Mg6AgAu in P-6m2 by r²SCAN → permittivity at 633 nm (ε1) -23, permittivity at 633 nm (ε2) 12
La2AuSn in Amm2 by r²SCAN → permittivity at 633 nm (ε1) 1.4, permittivity at 633 nm (ε2) 18
InAu₂Tm₂ in P4/mbm by r²SCAN → permittivity at 633 nm (ε1) -10, permittivity at 633 nm (ε2) 18
Sn₇Pt₂Sr₃ in Cmmm by r²SCAN → permittivity at 633 nm (ε1) -5.8, permittivity at 633 nm (ε2) 16